Computed values

- Sr$_{2}$Na$_{2}$AsPO$_{8}$ (space group #38): DFT (PBEsol) calculated smallest direct gap 3.652 eV
- Eu7Cl2F12 (space group P-6): r2SCAN and HSE06 largest longitudinal piezoelectric stress constant 0.26 C/m2, maximum d$_{33}$ over all directions 4.2 pC/N, max. shear d coefficient 8.4 pC/N, magnitude of the hydrostatic piezoelectric coefficient d$_{h}$ 0.0 pC/N, maximum longitudinal piezoelectric voltage coefficient 49.1 mV m/N, largest squared thickness coupling factor 0.7 %
- MgSiAsP (space group #9), Nb substituting for Si ($\mathrm{Nb_{Si}}$): r2SCAN with HSE06 band edges ZPL energy for electron capture by the +1 charge state 1.00 eV, relaxation energy for electron capture in charge state +1 0.13 eV, mean phonon energy of the q → q − 1 electron-capture transition with q = +1 35 meV, lower bound on the Huang–Rhys factor S for electron capture in charge state +1 3.8, classical ΔE$_{b}$ for nonradiative electron capture at charge +1 1.39 eV, PL band maximum ħω_max for radiative capture of a CBM electron in charge state +1 0.87 eV
- amorphous Hf0.7Ga0.3O1.85 on GaN: r2SCAN with hybrid band edges (remark: a learned potential made the glass) VBO (GaN − Hf$_{0.7}$Ga$_{0.3}$O$_{1.85}$) 1.096 eV
- CsGeSb (space group #156): HSE06 hybrid DFT calculated minimum direct band gap 0.41 eV, calculated electronic band gap E$_{g}$ with SOC included 0.19 eV, calculated direct gap E$_{g}$,dir with spin-orbit coupling included 0.23 eV
- Tm3Ir3Ga8 (space group Immm): r2SCAN meta-GGA elastic stiffness C44 60.9 GPa, elastic stiffness C55 81.4 GPa, elastic stiffness C66 49.1 GPa
- CdHfN2 (space group P3m1): PET-OMAD-S+D3(BJ) (machine-learned potential) G$_{H}$ 43.74 GPa, VRH-averaged elastic modulus E 121.7 GPa, elastic modulus C$_{11}$ 328.4 GPa, elastic modulus C$_{12}$ 120.2 GPa, elastic modulus C$_{13}$ 107.3 GPa, elastic modulus C$_{33}$ 356.2 GPa
- Y$_{3}$GaAl$_{2}$N$_{6}$ (space group #156): MACE-MPA-0 (machine-learned potential) E$_{form}$ -1.12 eV/atom
- Li2TaO3 (space group Immm): r2SCAN meta-GGA hyperbolic window width 2.20 eV, average interband ε₂ between 800 and 2500 nm 0.15
- DyPoBr (space group #59): r2SCAN+rVV10 shifted to the HSE06 gap long-wavelength limit of the optical refractive index n$_{∞}$ 2.55, electronic contribution to the dielectric constant 6.52, real refractive index (589 nm) 2.94, double refraction at long wavelengths 0.432, birefringence value (Δn) at λ = 589 nm 0.780, direct optical absorption onset E$_{onset}$ at 1 μm⁻¹ 2.41 eV
- Rb2K2V2O7 (space group C2/m): r2SCAN meta-GGA conduction-band effective mass along the [101] axis 4.1 mₑ, electron effective mass along [010] 4.5 mₑ, electron effective mass at 22° from [10$\bar{1}$] 5.5 mₑ
- magnesium aluminum oxide (MgAl$_{2}$O$_{4}$) (space group #156), at 600 K: r2SCAN meta-GGA wavenumber below which vibrational modes carry 50% of the heat current 111 cm^-1, wavenumber below which vibrational modes carry 90% of the heat current 210 cm^-1
- La$_{6}$SbAs$_{3}$P$_{2}$ (space group #12): r2SCAN+rVV10 shear modulus of elasticity 43.1 GPa, elastic modulus 107 GPa, Poisson ratio 0.25, ρ$_{calc}$ 5.78 g/cm3, hydrostatic bulk modulus 70.2 GPa, universal anisotropy 0.84
- ScTaRh$_{2}$ (space group #123): r2SCAN meta-GGA imaginary part of the interband dielectric function at 0.5 eV 42, imaginary part of the interband dielectric function at 0.75 eV 35, imaginary part of the interband dielectric function at 1 eV 28, imaginary part of the interband dielectric function at 1.25 eV 32, imaginary part of the interband dielectric function at 1.5 eV 28, imaginary part of the interband dielectric function at 2 eV 17
- MoFeRhPt (space group I-4m2): r2SCAN+SOC μ$_{orb}$ of Pt (spins ∥ a) 0.014 μB
- Ba$_{5}$Bi$_{2}$AsO (space group #36): r2SCAN+rVV10 density of states at the Fermi level 0.25 per eV per atom
- Sc(NH3)Cl3 (space group P-1): r2SCAN+rVV10 calculated minimum direct band gap 4.18 eV
- Hf$_{2}$InB (space group #194): r2SCAN meta-GGA intraband plasma frequency 4.49 eV, Fermi-surface rms average of v$_{F}$ 5.49 ×10⁵ m/s, ρλ 14.1 ×10⁻¹⁶ Ω m², minimum plasma frequency 2.40 eV, ω$_{p}$,max 5.23 eV, resistivity scaling figure of merit ρλ for the best axis 10.7 ×10⁻¹⁶ Ω m²
- TiAlN (space group #119), Cr substituting for Ti ($\mathrm{Cr_{Ti}}$), 1 in 10: HISS (remark: doubtful: the cell isn't fully relaxed) density of states N(E) averaged over approximately E$_{F}$ ± 0.4 eV 0.084 states/eV per atom, spin polarisation in the vicinity of the Fermi level -42.80 %, net spin magnetisation per cell 1.976 μB, largest atomic spin magnetic moment 2.981 μB
- Sc4Co3 (space group R-3m): r2SCAN meta-GGA (remark: metallic, and in good metals electrons carry most of the heat) Pugh's ductility index (B/G) 1.67, longitudinal wave speed c$_{L}$ 5.35 km s⁻¹, transverse sound velocity 3.08 km s⁻¹, mean sound speed 3.42 km s⁻¹, θ$_{Debye}$ 395 K, κ$_{L}$,min 0.96 W m-1 K-1
- Mg$_{2}$Si$_{2}$As$_{3}$P (space group #5): r2SCAN meta-GGA elastic stiffness C44 40.9 GPa, elastic stiffness C55 28.1 GPa, elastic stiffness C66 47.0 GPa, elastic stiffness C15 -20.9 GPa, elastic stiffness C25 4.3 GPa, elastic stiffness C35 7.1 GPa
- CdIn$_{2}$SnAs$_{4}$ (space group #121), holes: HSE06+SOC S (900 K, doping 1e+18 cm⁻³) -81 μV/K, S (900 K, doping 1e+19 cm⁻³) 332 μV/K, S (900 K, doping 1e+20 cm⁻³) 236 μV/K, S (900 K, doping 1e+21 cm⁻³) 104 μV/K
- vanadium disilicide (VSi$_{2}$) (space group #63), on the lattice of TiSi2: DFT (PBEsol) lowest Γ-point phonon frequency excluding acoustic modes (imaginary reported as negative) 127.6 cm^-1
- zincite (zinc(II) oxide): r2SCAN meta-GGA E$_{form}$ -1.64 eV/atom [expt.: formation enthalpy = -348.28 kJ/mol (298.15 K)]